Calculated properties

* orthorhombic NbCoBa4O8 [#65]: HSE sizes of the largest moments within atomic spheres (Co) 3.03 μB, sizes of the largest moments within atomic spheres (O) 0.22 μB
* Rb3CuHg2F9 [C2/m]: HSE sizes of the largest moments within atomic spheres (Cu) 0.82 μB
* monoclinic Fe3Te4O12 [#14]: HSE sizes of the largest moments within atomic spheres (Fe) 4.00 μB, sizes of the largest moments within atomic spheres (O) 0.18 μB
* rhombohedral Zn3MgFr2F12 [#166]: HSE sizes of the largest moments within atomic spheres (Zn) 0.21 μB, sizes of the largest moments within atomic spheres (F) 0.14 μB
* rhombohedral CdMg2IO6 [#146]: HSE sizes of the largest moments within atomic spheres (O) 0.21 μB
* trigonal UNa2Cs3Cl9 [#164]: HSE sizes of the largest moments within atomic spheres (U) 1.87 μB
* K3UI2Cl6 [C2/m]: HSE sizes of the largest moments within atomic spheres (U) 1.08 μB
* triclinic AgOF [#2]: HSE sizes of the largest moments within atomic spheres (O) 0.54 μB
* rhombohedral PaCo2Ba2O6 [#166]: HSE sizes of the largest moments within atomic spheres (Co) 2.17 μB
* rhombohedral TiRb6F12 [#148]: HSE sizes of the largest moments within atomic spheres (F) 0.34 μB
* triclinic NiAsO2 [#1]: HSE sizes of the largest moments within atomic spheres (Ni) 1.65 μB
* triclinic SnFeMn2O6 [#1]: HSE sizes of the largest moments within atomic spheres (Mn) 4.08 μB, sizes of the largest moments within atomic spheres (Fe) 3.94 μB, sizes of the largest moments within atomic spheres (O) 0.10 μB
* orthorhombic PuFeY2O8 [#65]: HSE sizes of the largest moments within atomic spheres (Fe) 3.91 μB, sizes of the largest moments within atomic spheres (Pu) 1.37 μB, sizes of the largest moments within atomic spheres (O) 0.13 μB
* tetragonal Ag2SbO4 [#91]: HSE sizes of the largest moments within atomic spheres (Ag) 0.47 μB, sizes of the largest moments within atomic spheres (O) 0.20 μB
* orthorhombic TiK5Cl8 [#65]: HSE sizes of the largest moments within atomic spheres (Ti) 0.84 μB
* trigonal Sc3CNS [#164]: HSE sizes of the largest moments within atomic spheres (C) 0.14 μB